DFT results

crystal  symmetry  functional  remark  result
LiPb(112̄0) deposited on NaCl(100), lattice match 2  -  r2SCAN+rVV10  this method failed a lab check: work of separation  work of separation 0.242 J m-2
FrCoO₂  Cmcm, no. 63  r2SCAN+U  -  nearest-neighbour bond length d(Co–O) 1.83 Å; nearest-neighbour bond length d(Fr–O) 3.03 Å
CaPb₂UO₆  P2₁/c, no. 14  r2SCAN+SOC  -  undoped Seebeck coefficient at 900 K in the density-of-states scattering model 952 μV/K
Ta₄Nb₂Mo  P1̄, no. 2  r2SCAN  -  second-order elastic constant C11 262 GPa; second-order elastic constant C12 173 GPa; second-order elastic constant C13 164 GPa; second-order elastic constant C22 268 GPa; second-order elastic constant C23 172 GPa; second-order elastic constant C33 273 GPa